DFT results

rutile NiF2 in P42/mnm by LAK => spin moment at the Ni site 1.74 μ_B [lab value: ordered moment 2 μB (rutile, for Ni)]